Simulation summary

orthorhombic IrLaCa₃ [Cmcm, no. 63] by r²SCAN, from the optical spectrum -> plasma energy of the free electrons 3.15 eV